Calculated properties

Formula  Symmetry  Functional  Bare plasma frequency ω_pl [eV]  rms band velocity at the Fermi level [×10⁵ m/s]  Bulk resistivity × electron mean free path [×10⁻¹⁶ Ω m²]  Lowest Drude plasma frequency [eV]  Largest principal plasma frequency [eV]  ρλ product along the best axis [×10⁻¹⁶ Ω m²]
hexagonal YPt2In  P6_3/mmc  r2SCAN  4.81  5.56  13.4  4.29  5.05  12.2